Simulation summary

Formula & Symmetry & Method & Remark & Result \\
\hline
SrTiSi2O7 & #63 & r2SCAN & - & unit-cell volume 548.2 Å³; number of atoms in the cell 44; volume per atom 12.46 Å³ \\
Zr2N2O & #12 & PBEsol0 & - & volume of the conventional unit cell (Z = 4) 285.9 Å³ \\
CrH(NH2)2 & #63 & r2SCAN+rVV10 & - & volume of the unit cell 295.0 Å³; number of formula units Z 4 \\
CsLiY2O4 & #10 & r2SCAN & - & cell volume 252.6 Å³; number of formula units Z 2; volume per atom 15.79 Å³ \\
MgHfO3 & #140 & PBEsol & - & volume of the conventional unit cell (20 atoms) 241.0 Å³ \\
Cd3TeSSe & #8 & Stillinger-Weber (force field) & - & unit cell volume (24 atoms) 687.3 Å³ \\
SrNdAlGeO6 & #82 & r2SCAN & - & unit cell volume 216.2 Å³; number of atoms in the cell 20 \\
wurtzite CdS & P63mc & r2SCAN+D4 & - & volume of the unit cell (Z = 2) 100.4 Å³ \\
Mn4Pd3Cu & P4/mmm & r2SCAN & not the ground state & volume of the unit cell 117.0 Å³; number of formula units Z 1; volume per atom 14.62 Å³ \\
NaPb & #221 & r2SCAN & - & unit cell volume (2 atoms) 54.43 Å³ \\
TaGe & #216 & PBEsol & - & volume of the unit cell (Z = 4) 194.0 Å³ \\
Mg6Ga2N & #225 & PET-OMAD-S (machine-learned potential) & - & unit cell volume 633.6 Å³; number of atoms in the cell 36 \\